| formula | space group | method | Q_LSP (−ε′/ε″) at 633 nm | percentage of solar radiation absorbed by an opaque slab [%] | daylight transmittance of a 10 nm film [%] | hyperbolic bandwidth [eV] | mean imaginary part of the interband dielectric function from 800 to 2500 nm |
|---|---|---|---|---|---|---|---|
| ordered Ba₀.₅Sr₀.₅In₂ | P6̄m2, #187 | r2SCAN | 0.39 | 39 | 19 | 0.00 | 24 |
| strontium iron carbide SrFeC | P4/nmm, #129 | r2SCAN+rVV10 | 0.08 | 55 | 44 | 0.00 | 23 |
| intermetallic Ba₂AgIn | P2₁/m, #11 | r2SCAN | 0.32 | 48 | 43 | 0.00 | 30 |